Calculated properties

formula	symmetry	theory	Sommerfeld coefficient γ in r2SCAN [mJ/(mol K²)]
Ir₅Si₃	R-3m	r2SCAN with the coupling to phonons	7.44
HfZr₅Zn₄	P4mm	r2SCAN with the coupling to phonons	17.19
ScNbGaC	P-6m2	r2SCAN with the coupling to phonons	3.28